Computed values

Calculations on rhombohedral InNbO3 [R3] with r2SCAN yield a net magnetic moment of 0.00 μB per formula unit.
Calculations on oxyapatite Sr10O(PO4)6 with r2SCAN yield a total spin moment per formula unit of 0.00 μB.
With r2SCAN, we obtain for monoclinic TiGa2AlP4 [Pm] (remark: another spin order may be lower) a total magnetic moment per formula unit of 0.99 μB.
Calculations on Na2PdC2 [P-3m1] with vdW-DF-cx yield a total magnetic moment of 0.00 μB per formula unit.